First-principles data

compound  space group  system  theory  remark  result  measured
C₉H₁₁BO₄  P1̄  -  r2SCAN+rVV10 shifted to the HSE06 gap  -  refractive index n (λ → ∞) 1.74; ε_∞ 3.03; real refractive index (589 nm) 1.78; Δn(λ → ∞) 0.357; Δn at 589 nm 0.404; Abbe no. 24  -
Zr3Ru4In  R-3m  (0001) surface, ending in half a plane of In over Ru  r2SCAN meta-GGA  -  direction-averaged surface stress (tensile positive) 2.0 N/m  -
MgCo4Ga11  P2/m  -  r2SCAN meta-GGA  -  Fermi-level density of states 0.31 per eV per atom  -
Zr₂Fe₃Co  P6₃/mmc  -  r2SCAN meta-GGA  -  spectral width of the indefinite-permittivity range 0.00 eV; absorptive part ε_2 of the interband dielectric function averaged from 800 to 2500 nm 41  -
Sr₂Zn₇In  P4̄m2  -  r2SCAN meta-GGA  -  volume-normalised absorption cross-section of a small spherical particle in water over 400–700 nm 24 μm²/μm³; volume-normalised absorption cross-section of a small spherical particle in water over 700–1350 nm 4.4 μm²/μm³  -
Fe₄Pt₅Ni  P4/mmm  P = 6 GPa  DFT (PBEsol)  -  net spin moment 1.33 μB per atom  -
Ru₂B₃  P6₃/mmc  Br dopant on a B site (6-fold site), 1/24 substitution  TM  -  electronic DOS in a window of about ±0.4 eV centered on the Fermi energy 0.370 states/eV per atom  -
BeZnPb2As4  I-4  -  r2SCAN meta-GGA  -  phonon mean free path at 50% cumulative lattice thermal conductivity at room temperature (BTE, r2SCAN) 230.8 nm; τ_4ph⁻¹/τ_tot⁻¹ for heat-carrying modes (r2SCAN-BTE, T = 300 K) 10.7 %  -
ZnO(112̄0)/LiNbO₂(0001)  -  -  r2SCAN+rVV10  -  interfacial work of separation 1.37 J m⁻²; minimum atom–atom distance between film and substrate 1.85 angstrom; dipole potential step across the interface 2.82 eV  -
Rb₄Zr₆CCl₁₈  C2/m  -  r2SCAN+rVV10  -  shear modulus of elasticity 3.9 GPa; modulus of elasticity in tension 10.9 GPa; Poisson's ratio ν 0.39; D_calc 3.29 g/cc; hydrostatic bulk modulus 15.3 GPa; Ranganathan–Ostoja-Starzewski anisotropy index 6.2  -
MgNi₆Ga₅  Cmmm  -  r2SCAN meta-GGA  -  computed VBM–CBM gap 0.00 eV  -
ZnTi₂N₃  R3m  -  r2SCAN, harmonic  -  lowest Γ-point optical phonon frequency (r2SCAN, negative if imaginary) 93 cm-1; highest zone-centre mode frequency from r²SCAN, neglecting LO–TO splitting 743 cm-1; minimum r2SCAN phonon frequency at cell-doubling zone-boundary points (negative if imaginary) 46 cm-1; phonon ω_min (r2SCAN, negative if imaginary, else 0) 0 cm-1; r²SCAN maximum phonon frequency ω_max 744 cm-1; mode-averaged phonon frequency ω_avg from the r2SCAN meta-GGA 357 cm-1  -
BiInSeS₂  P2₁/m  mobile holes (h⁺)  r2SCAN + SOC  The undoped crystal's own electrons and holes change the coefficient by 10 μV/K or more up to 10¹⁸ per cm³ at 900 K, and the second set's often at heavier doping and lower temperature too. Those values hang on the gap, and on giving electrons and holes the same relaxation time. r2SCAN usually makes a gap too narrow. HSE06 gives these bands a gap of 1.35 eV  Seebeck coefficient at room temperature and a carrier concentration of 1e+18 cm⁻³ 686 μV K⁻¹; Seebeck coefficient at room temperature and a carrier concentration of 1e+19 cm⁻³ 488 μV K⁻¹; Seebeck coefficient at room temperature and a carrier concentration of 1e+20 cm⁻³ 292 μV K⁻¹; Seebeck coefficient at room temperature and a carrier concentration of 1e+21 cm⁻³ 107 μV K⁻¹  -
SrPd₂In₃  C2/m  -  r2SCAN meta-GGA  -  NN Pd–In separation 2.65 angstrom; NN Sr–Pd separation 3.38 angstrom  -
RaFe₂As₂  I4/mmm  -  r2SCAN meta-GGA  -  maximum local magnetic moment 2.94 Bohr magnetons; magnetization 0.00 T; spin polarization ratio at the Fermi energy (absolute value) 0.00 %; energy gain of the FM state over the most stable alternative spin configuration -301 meV per magnetic atom  -
FePt₂Be  P4/mmm  -  r2SCAN meta-GGA  -  absolute value of the spin moment μ_S at the Fe site (SOC included) 3.32 Bohr magnetons; absolute value of the spin moment μ_S at the Pt site (SOC included) 0.22 Bohr magnetons; net spin moment μ_S from a spin-orbit calculation 3.60 μB per formula unit  -
Cs2NaYSb2  Ibam  -  r2SCAN+rVV10  -  electron density-of-states effective mass 1.3 m0; effective density of states in the conduction band at room temperature 3.5e+19 cm⁻³; energy offset of the second conduction band from the first 0.09 eV; effective mass (holes) 1.1 m0; density of states effective mass of holes 2.0 m0; 300 K effective density of valence-band states N_V 7.1e+19 cm⁻³  -
Pb6S5  C2/m  -  r2SCAN+rVV10  -  Fermi-level density of states 0.050 per eV per atom  -
CoPd₃  P4/mmm  (100) slab, a half-occupied layer of Pd termination above CoPd  r2SCAN meta-GGA  -  atom-projected moment m of the Pd atoms closest to the surface 0.33 Bohr magnetons; atom-projected moment m of the Co atoms closest to the surface 2.27 Bohr magnetons  -
Pt₂Zn₂Ga  P3̄m1  -  r2SCAN meta-GGA  -  unsigned quadrupole coupling constant (QCC) of Ga 44.5 MHz; max. NQR freq. (Ga) 22.2 MHz  -
ZnF2  Pbcn  electrons  HSE06 + SOC  -  max. power factor/τ (T = 300 K) 2.8 ×10¹⁰ W/(m K² s); max. power factor/τ (T = 600 K) 7.9 ×10¹⁰ W/(m K² s); max. power factor/τ (T = 900 K) 14 ×10¹⁰ W/(m K² s)  -
Ca2CuN2  I4/mmm  -  r2SCAN meta-GGA  -  resistivity–mean free path product along the worst axis 32.1 ×10⁻¹⁶ Ω m²; transport spin polarization -86 %  -
Ho₄PdGa₁₂  Im3̄m  -  r2SCAN meta-GGA  -  bulk modulus K 89 GPa  -
KNaS  P6₃/mmc  -  MACE-MPA-0 (machine-learned potential)  -  softest optical mode frequency at q = 0 (negative if unstable) 31.19 cm-1  -
antifluorite Mg₂Pb  -  -  r2SCAN meta-GGA  -  average phonon frequency 151 cm-1; Θ_D from the first moment of the phonon DOS 290 K; largest frequency gap in the phonon band structure 57 cm-1; zero-point energy 28.1 meV per atom; specific heat capacity at constant volume c_V (T = 298 K) 0.278 J g⁻¹ K⁻¹  Debye temperature 244 K
La3Pt4Si2  C2/m  -  r2SCAN meta-GGA  -  electron occupation of the 5d subshell per lanthanum atom 2.0; barycentre of the filled part of the La 5d band referenced to the Fermi energy -2.78 eV; electron occupation of the 4f subshell per lanthanum atom 0.2; barycentre of the filled part of the La 4f band referenced to the Fermi energy -2.15 eV; electron occupation of the 5d subshell per platinum atom 9.0; barycentre of the filled part of the Pt 5d band referenced to the Fermi energy -3.51 eV  -
YPt₂In  Fm3̄m  -  r2SCAN+rVV10  -  computed VBM–CBM gap 0.00 eV  -
rock-salt ZnO  Fm-3m  -1% uniaxial strain along [001]  DFT-LDA  -  energy relative to the unstrained structure 0.474 meV per atom; tension-positive uniaxial stress -1.639 GPa  -
WNi₂Rh  Pmmn  -  r2SCAN meta-GGA  -  unscreened free-electron (Drude) plasma energy 3.54 eV; minimum Drude plasma frequency over polarization directions 2.75 eV; first (lowest) plasmon energy 15.06 eV; solar-weighted absorptance of an optically thick sample 37 %; daylight transmittance of a 10 nm film 9 %; spectral width of the indefinite-permittivity range 0.00 eV  -
Zn₂SnSe₄  I4̄2m  -  r2SCAN+rVV10  -  volume 25.2 A^3/atom  -
TiRhCu  Pnma  -  r2SCAN meta-GGA  -  volume 13.8 A^3/atom  -
Zr₃N  Cmme  -  r2SCAN meta-GGA  -  Zr-4d N(E_F) per eV per Zr atom 0.66; N-2p N(E_F) per eV per N atom 0.075  -